First-principles data

K4Na3AgCl8 (#166); r²SCAN+rVV10 shifted to the HSE06 gap; refractive index at long wavelengths: 1.61; electronic permittivity: 2.60; refractive index at 589 nm: 1.63; birefringence at long wavelengths: 0.002; birefringence at 589 nm: 0.002; Abbe number: 48
CoAg5 (P4/mmm); HSE06 (remark: without LO-TO splitting); highest zone-center phonon frequency: 180 cm-1
SrCa3Sb4S8F4 (#1); r²SCAN+rVV10; formation energy: -1.96 eV/atom
Sn2CuIn (#123), on the lattice of Ag2CuIn; vdW-DF-cx (remark: doubtful); mean Fermi velocity: 11.45 10⁵ m/s
La3WO6(BO3) (#173); r²SCAN shifted to the HSE06 gap; onset of direct absorption at 1 per μm: 5.01 eV; computed onset above band gap: 0.15 eV; onset of direct absorption at 10 per μm: 5.18 eV; direct absorption at 589 nm: 0.00 per μm; efficiency of an ideal solar cell 0.5 μm thick by direct absorption: 0.0 %
Sn2S3Te (#6), Ge substituting for Sn (site 2 of 4), 1 in 8; rVV10; substitution energy: 0.85 eV
Cs2RbBiF6 (Fm-3m); r²SCAN (remark: has imaginary modes; without LO-TO splitting); highest zone-center phonon frequency: 469 cm-1
sulvanite-type Cu3TaSe4 (P-43m); HSE06 with spin-orbit coupling; excess of the least direct gap over the band gap by HSE06 with spin-orbit coupling: 0.58 eV; narrowing of HSE06's band gap by spin-orbit coupling: 0.05 eV
KTl2CrCl6 (#14); r²SCAN+U+rVV10; net magnetic moment: 0.30 μB/atom
Nb2AuAl3 (P63/mmc); r²SCAN; root-mean-square Fermi velocity: 3.82 10⁵ m/s; plasma frequency along a: 1.95 eV; plasma frequency along b: 1.95 eV; plasma frequency along c: 3.44 eV
Sn3(P2O7)2 (#2); r²SCAN+rVV10; computed band gap: 3.78 eV
La3Zn2Ga (#65); r²SCAN; reflectance (450 nm): 61 %; reflectance (550 nm): 63 %; reflectance (633 nm): 60 %; reflectance (650 nm): 60 %